First-principles data

| Compound | Space group | Theory | Result |
|---|---|---|---|
| WMoGeSi₃ | P4/mmm | MS2 | unit cell volume 164.7 Å³; number of atoms in the cell 12; volume per atom 13.73 Å³ |
| FeCo₄Pt₅ | Pmmm | DFT (r2SCAN) | unit cell volume 134.8 Å³; number of formula units Z 1 |
| SrCa₂As₂ | P-3m1 | DFT (r2SCAN) | unit cell volume 153.6 Å³; number of formula units Z 1 |
| TaCo₂As₂ | P-3m1 | MS0 | unit cell volume 71.94 Å³; number of formula units Z 1 |